DFT results

## OsTaLiSi in F-43m
r2SCAN results
Li–Si nearest-neighbor distance: 2.62 angstrom
Li–Ta nearest-neighbor distance: 2.62 angstrom
Ta–Os nearest-neighbor distance: 2.62 angstrom

## C20H24N2O6S2 in P-1
r2SCAN+rVV10 results
2p orbital population per C atom (occupied states): 2.9
normalized first moment of the occupied C 2p projected density of states about the VBM: -4.16 eV
1s orbital population per H atom (occupied states): 0.7
normalized first moment of the occupied H 1s projected density of states about the VBM: -4.91 eV
2p orbital population per O atom (occupied states): 4.7
normalized first moment of the occupied O 2p projected density of states about the VBM: -3.20 eV

## Sn3KAs3 in Pnma, (001) slab
the study of adsorption in HSE06+D4 (starting from r2SCAN+rVV10's structures) results
O* adsorption energy ΔE_ads (hybrid DFT, HSE06+D4): 0.36 eV

## CuTi2Ge in P4/mmm
r2SCAN+rVV10+SOC results
near-Fermi-level density of states (DOS, window half-width ≈ 0.2 eV): 0.918 states/eV per atom
average Fermi velocity: 2.702 10⁵ m/s